monoclinic Pd₈Pt₂Cu (C2/m) by r2SCAN → abs(m_spin) on Pd (SOC) 0.00 Bohr magnetons, abs(m_spin) on Pt (SOC) 0.00 Bohr magnetons, total spin moment (SOC included) 0.00 μB per formula unit